{"compound": "B4 Ru4 Sr1", "space_group": "P4₂/n", "method": "r2SCAN", "number of electrons in occupied 4d states per Ru atom": 7.2, "ruthenium 4d band centre (filled states only, Fermi level at zero) [eV]": -2.97, "number of electrons in occupied 2p states per B atom": 2.4, "boron 2p band centre (filled states only, Fermi level at zero) [eV]": -4.00}
{"compound": "In1 Pd1 Sc1 Zn1", "space_group": "F4̄3m", "method": "r2SCAN", "number of electrons in occupied 5s states per In atom": 1.2, "indium 5s band centre (filled states only, Fermi level at zero) [eV]": -6.41, "number of electrons in occupied 5p states per In atom": 2.9, "indium 5p band centre (filled states only, Fermi level at zero) [eV]": -2.99}
{"compound": "Ag2 B1 S4 Sb1", "space_group": "Pmn2₁", "method": "r2SCAN", "number of electrons in occupied 3p states per S atom": 4.6, "mean energy of the filled sulfur 3p states measured from the valence band edge [eV]": -3.31}
{"compound": "Ag2 La1 Sn1", "space_group": "P6₃/mmc", "method": "r2SCAN", "number of electrons in occupied 5s states per Sn atom": 1.5, "tin 5s band centre (filled states only, Fermi level at zero) [eV]": -7.31, "number of electrons in occupied 5p states per Sn atom": 3.2, "tin 5p band centre (filled states only, Fermi level at zero) [eV]": -2.06}
{"compound": "H3 Ir1 Lu1", "space_group": "Cmcm", "method": "r2SCAN", "number of electrons in occupied 1s states per H atom": 1.1, "hydrogen 1s band centre (filled states only, Fermi level at zero) [eV]": -7.00}
{"compound": "C₁₁H₁₂N₂S", "space_group": "P1̄", "method": "r²SCAN+rVV10", "number of electrons in occupied 2p states per C atom": 2.8, "mean energy of the filled carbon 2p states measured from the valence band edge [eV]": -4.95, "number of electrons in occupied 1s states per H atom": 0.7, "mean energy of the filled hydrogen 1s states measured from the valence band edge [eV]": -5.43, "number of electrons in occupied 2p states per N atom": 3.5, "mean energy of the filled nitrogen 2p states measured from the valence band edge [eV]": -4.55}
{"compound": "Cu7AgAu4", "space_group": "C2/m", "method": "r2SCAN", "number of electrons in occupied 3d states per Cu atom": 9.8, "copper 3d band centre (filled states only, Fermi level at zero) [eV]": -2.66, "number of electrons in occupied 4d states per Ag atom": 9.9, "silver 4d band centre (filled states only, Fermi level at zero) [eV]": -4.89, "number of electrons in occupied 5d states per Au atom": 9.8, "gold 5d band centre (filled states only, Fermi level at zero) [eV]": -4.76}
{"compound": "Ti2MnNiPd2Al2", "space_group": "P-4m2", "method": "r2SCAN", "number of electrons in occupied 4d states per Pd atom": 9.2, "palladium 4d band centre (filled states only, Fermi level at zero) [eV]": -4.61, "number of electrons in occupied 3p states per Al atom": 2.6, "aluminum 3p band centre (filled states only, Fermi level at zero) [eV]": -3.54}